Computed values

With a learned potential, harmonic, at constant volume, on a structure that the potential relaxed and DFT didn't, we obtain for Ti4N5 (I4/m) a MLIP harmonic C_V(298 K) of 160.2 J/(mol K).
With a learned potential, harmonic, at constant volume, on a structure that the potential relaxed and DFT didn't, we obtain for Au₄BaCs (P6/mmm) (element: Au) a MLIP harmonic C_V(298 K) of 148.2 J/(mol K).
Calculations on Te₃O₅F₂ (P2₁) with a learned potential, harmonic, at constant volume, on a structure that the potential relaxed and DFT didn't yield a MLIP harmonic C_V(298 K) of 198 J/(mol K).
With a learned potential, harmonic, at constant volume, on a structure that the potential relaxed and DFT didn't, we obtain for BePt₂PdCa₂ (C2/m) (element: Be) a MLIP harmonic C_V(298 K) of 139.2 J/(mol K).
Calculations on CoNaF₃ (R3) with a learned potential, harmonic, at constant volume, on a structure that the potential relaxed and DFT didn't yield a MLIP harmonic C_V(298 K) of 109.5 J/(mol K).
With a learned potential, harmonic, at constant volume, on a structure that the potential relaxed and DFT didn't, we obtain for RhCaSi₂ (Cmcm) (element: Rh) a MLIP harmonic C_V(298 K) of 89.6 J/(mol K).
Calculations on FeSc₃C₄ (Immm) with a learned potential, harmonic, at constant volume, on a structure that the potential relaxed and DFT didn't yield a MLIP harmonic C_V(298 K) of 140.8 J/(mol K).
With a learned potential, harmonic, at constant volume, on a structure that the potential relaxed and DFT didn't, we obtain for ZrTi3H4 (Cmmm) (element: H) a MLIP harmonic C_V(298 K) of 100.0 J/(mol K).
Calculations on CdPdLu (P6̄2m) with a learned potential, harmonic, at constant volume, on a structure that the potential relaxed and DFT didn't yield a MLIP harmonic C_V(298 K) of 73.2 J/(mol K).
With a learned potential, harmonic, at constant volume, on a structure that the potential relaxed and DFT didn't, we obtain for NaSi₃BO₈ (C2) (element: Na) a MLIP harmonic C_V(298 K) of 188 J/(mol K).
Calculations on SnOsSc (P6̄2m) (element: Sn) with a learned potential, harmonic, at constant volume, on a structure that the potential relaxed and DFT didn't yield a MLIP harmonic C_V(298 K) of 71.1 J/(mol K).
Calculations on Li₂WO₄·H₂O (P2₁) with a learned potential, harmonic, at constant volume, on a structure that the potential relaxed and DFT didn't yield a MLIP harmonic C_V(298 K) of 161 J/(mol K).